1. zinc-blende CdS (space group F-43m), +3% biaxial strain in the (111) plane: PBEsol strain energy 12.90 meV/atom, direction-averaged in-plane stress σ_ip (positive for tension) 2.909 GPa
2. La8Pt2Se2TeS3 (space group C2/m), -2.25% biaxial strain in the (100) plane: PET-OMAD-S (machine-learned potential) strain energy 15.48 meV/atom, direction-averaged in-plane stress σ_ip (positive for tension) -4.465 GPa
3. Zn4SSe3 (space group I-42m), +1% uniaxial strain along [001]: PET-MAD-S 1.6+D3(BJ) (machine-learned potential) strain energy 0.362 meV/atom, axial stress under uniaxial loading (tensile positive) 0.546 GPa
4. tetragonal SrRuP (space group #129), biaxial ε_∥ = -1.6%, (001) plane: SevenNet-0 (machine-learned potential) strain energy 7.277 meV/atom, direction-averaged in-plane stress σ_ip (positive for tension) -2.938 GPa
5. trigonal SrCuO6I (space group #163), biaxial ε_∥ = -2%, (0001) plane: r2SCAN strain energy 8.592 meV/atom, direction-averaged in-plane stress σ_ip (positive for tension) -4.895 GPa
6. 1T-HfSe2 (space group #164), biaxial ε_∥ = +1.5%, (0001) plane: rev-vdW-DF2 strain energy 3.928 meV/atom, direction-averaged in-plane stress σ_ip (positive for tension) 1.942 GPa
7. triclinic PtSCl2 (space group #2), biaxially strained by +2.4% in the (100) plane, cell otherwise fixed: rev-vdW-DF2 strain energy 3.869 meV/atom, direction-averaged in-plane stress σ_ip (positive for tension) 1.334 GPa
8. monoclinic HfZr3S3Se5 (space group #8), shear strain of +4.5% between the [010] and [100] directions: SevenNet-0+D3(BJ) (machine-learned potential) strain energy 1.172 meV/atom, shearing stress (τ) 0.348 GPa
9. pyrite-type PbO2 (space group #205), uniaxial [111] strain of +3%: SevenNet-0 (machine-learned potential) strain energy 5.027 meV/atom, axial stress under uniaxial loading (tensile positive) 3.914 GPa
10. triclinic C4H9NO2Se (space group #2), uniaxial [010] strain of -0.5%: r2SCAN+D3(BJ) strain energy 0.029 meV/atom, axial stress under uniaxial loading (tensile positive) -0.234 GPa
11. tetragonal CsNaPdH2 (space group #107), biaxial ε_∥ = -0.75%, (001) plane: MACE-MPA-0 (machine-learned potential) strain energy 0.251 meV/atom, direction-averaged in-plane stress σ_ip (positive for tension) -0.241 GPa
12. Cu3Au-type PtNi3, shear strain of +3.6% between the [110] and [001] directions: MEAM (force field) strain energy 5.511 meV/atom, shearing stress (τ) 4.104 GPa
13. rhombohedral Ga7P4Sb3 (space group #160), biaxially strained by +1.5% in the (11-20) plane, cell otherwise fixed: PET-OMat-S (machine-learned potential) strain energy 4.626 meV/atom, direction-averaged in-plane stress σ_ip (positive for tension) 1.963 GPa
14. ScGa2AlN4 (space group Cmmm), +3% biaxial strain in the (010) plane, other dimensions held: r2SCAN strain energy 25.39 meV/atom, direction-averaged in-plane stress σ_ip (positive for tension) 13.08 GPa
15. 2H delafossite YCuO2, uniaxial [0001] strain of +1.6%: r2SCAN strain energy 2.694 meV/atom, axial stress under uniaxial loading (tensile positive) 3.555 GPa
16. ZnO (space group P63mc), +1% biaxial strain in the (11-20) plane: r2SCAN+D4 strain energy 1.432 meV/atom, direction-averaged in-plane stress σ_ip (positive for tension) 1.989 GPa
17. monoclinic IrRhPt10 (space group #12), biaxial ε_∥ = +3%, (001) plane: r2SCAN (remark: doubtful) strain energy 20.20 meV/atom
18. tetragonal In2CdF4 (space group #139), biaxially strained by +3.6% in the (001) plane, cell otherwise fixed: rVV10 strain energy 14.64 meV/atom, direction-averaged in-plane stress σ_ip (positive for tension) 3.438 GPa
19. tetragonal MgNiO2 (space group #141), biaxially strained by +2% in the (001) plane, cell otherwise fixed: rigid-ion Morse (force field) (remark: not the ground state) strain energy 9.164 meV/atom, direction-averaged in-plane stress σ_ip (positive for tension) 7.357 GPa
20. rhombohedral MgGeN2 (space group #166), biaxial ε_∥ = -3%, (10-10) plane: PBEsol strain energy 26.43 meV/atom, direction-averaged in-plane stress σ_ip (positive for tension) -15.68 GPa
21. C20H16Br2 (space group P-1), +0.75% biaxial strain in the (001) plane: r2SCAN+D3(BJ) strain energy 0.025 meV/atom, direction-averaged in-plane stress σ_ip (positive for tension) 0.132 GPa
22. orthorhombic YSc3In2N6 (space group #38), biaxial ε_∥ = -2.4%, (001) plane: PET-OMAD-S (machine-learned potential) strain energy 16.03 meV/atom, direction-averaged in-plane stress σ_ip (positive for tension) -9.202 GPa
23. BSi2As (space group I-42d), -1.5% biaxial strain in the (001) plane: r2SCAN strain energy 5.584 meV/atom, direction-averaged in-plane stress σ_ip (positive for tension) -3.740 GPa
24. monoclinic SrLi2GeS2Se2 (space group #5), biaxial ε_∥ = -1%, (001) plane: PET-OMat-S+D3(BJ) (machine-learned potential) strain energy 1.247 meV/atom, direction-averaged in-plane stress σ_ip (positive for tension) -0.920 GPa